At the r2SCAN level, BaYMn2O6 (space group P4/mmm) (remark: another spin order may be lower) shows a magnetic moment per formula unit of 7.0 μB.
According to r2SCAN, RbNaMg2H6 (space group Fm-3m, #225) has a magnetic moment per formula unit of 0.00 μB.
At the r2SCAN level, Rh7Ni (space group Immm) (remark: another spin order may be lower) shows a magnetic moment per formula unit of 3.18 μB.
At the r2SCAN+rVV10 level, CuGe12Si16P3 (space group P1, #1) shows a magnetic moment per formula unit of 0.00 μB.
According to r2SCAN, IrVF6 (space group Fm-3m, #225) (remark: the magnetic order is undecided) has a magnetic moment per formula unit of 2.0 μB.
According to PBE, yttrium dichloride (space group I4/mmm, #139) has a magnetic moment per formula unit of 0.00 μB.
According to r2SCAN, Li3V2FeO6 (space group P-1, #2) has a magnetic moment per formula unit of 0.00 μB.
At the r2SCAN+rVV10 level, BaSrSbCl (space group Pnma, #62) shows a magnetic moment per formula unit of 0.00 μB.
According to r2SCAN, HoNiHg (space group Cmcm, #63) (remark: 4f moments left out) has a magnetic moment per formula unit of 0.00 μB.
At the r2SCAN+rVV10 level, CsCdP (space group I41/acd, #142) shows a magnetic moment per formula unit of 0.00 μB.
According to EV93, V2SSe3 (space group Pmm2, #25) (remark: another spin order may be lower) has a magnetic moment per formula unit of 1.98 μB.
According to r2SCAN+rVV10, LaPrTe2 (space group R-3m, #166) (remark: 4f moments left out) has a magnetic moment per formula unit of 0.00 μB.
According to r2SCAN, CsHfW2Si6N12 (space group P-62m, #189) has a magnetic moment per formula unit of 0.00 μB.
According to r2SCAN, NdHoZr2O7 (space group Imma, #74) (remark: 4f moments left out) has a magnetic moment per formula unit of 0.00 μB.
At the r2SCAN+U level, BiFeO4 (space group I41md) shows a magnetic moment per formula unit of 0.00 μB.
At the r2SCAN-L level, Mn5In2Al (space group I4/mmm, #139) (remark: another spin order may be lower) shows a magnetic moment per formula unit of 10.53 μB.